First-principles data

| crystal | symmetry | functional | remark | result |
|---|---|---|---|---|
| GaTlSb2 | P-4m2 | revPBE | - | unit cell volume 140.3 Å³; number of formula units Z 1; volume per atom 35.07 Å³ |
| SnMnO3 | R3c | PET-OMat-S (machine-learned potential) | - | unit cell volume (hexagonal axes, 30 atoms) 369.3 Å³; volume per atom 12.31 Å³ |
| MgCaCs2P2 | P-4m2 | r²SCAN+rVV10 | - | unit cell volume (6 atoms) 186.8 Å³ |
| SnIn2Pt2 | P-3m1 | PET-MAD-S 1.6 (machine-learned potential) | - | unit cell volume (5 atoms) 102.8 Å³; volume per atom 20.55 Å³ |
| SnCsBr3 | I4/mcm | DFT-LDA | - | unit cell volume (20 atoms) 716.2 Å³; volume per atom 35.81 Å³ |
| PdRh2Mg3YGd2 | Amm2 | r2SCAN meta-GGA | - | unit cell volume (Z = 2) 379.3 Å³; volume per atom 21.07 Å³ |
| TaYO4 | P-4m2 | DFT (PBE) | - | unit cell volume 69.47 Å³; number of atoms in the cell 6 |
| hexagonal WN | P-6m2 | DFT-LDA | - | unit cell volume (2 atoms) 19.86 Å³ |
| PbMoF6 | R-3 | DFT (PBEsol) | doubtful | unit cell volume (hexagonal axes, Z = 3) 455.5 Å³ |
| 9R-BaGeO3 | - | rigid-ion Morse (force field) | - | unit cell volume (hexagonal axes, Z = 9) 592.7 Å³ |
| AlInLa | P-6m2 | r2SCAN meta-GGA | - | unit cell volume 82.65 Å³; number of formula units Z 1; volume per atom 27.55 Å³ |
| Sn2Pd2Ba | C2/m | DFT (PBEsol) | - | unit cell volume 244.7 Å³; number of formula units Z 2 |